DFT results

With r2SCAN, we obtain for Ag3Cl5 (space group C2/m) a unit cell volume (16 atoms) of 387.8 Å³.
With PBEsol, we obtain for CdHg3Sn4S4 (space group Cm) a conventional cell volume of 608.1 Å³ and a number of formula units Z of 2.
Calculations on TiPdSi2 (space group Pmn21) with PBEsol yield a unit cell volume (8 atoms) of 112.8 Å³ and a volume per atom of 14.11 Å³.
With PBE+U, we obtain for Cr7PtO12 (space group R-3) a conventional cell volume (hexagonal axes, Z = 3) of 606.6 Å³.
Calculations on Cs3PtO4 (space group I4/mmm) with r²SCAN+rVV10 yield a conventional cell volume of 356.3 Å³ and a number of atoms in the cell of 16.
With PBEsol, we obtain for CdBe2HgTe4 (space group I-42m) a unit cell volume of 444.1 Å³ and a number of formula units Z of 2.
Calculations on BaSrOsRhO6 (space group R3) with r2SCAN yield a cell volume V (hexagonal axes) of 384.2 Å³, a number of atoms in the cell of 30 and a volume per atom of 12.81 Å³.
Calculations on GeI2 (space group R-3m) with LDA yield a volume of the conventional unit cell (hexagonal axes) of 300.0 Å³ and a number of atoms in the cell of 9.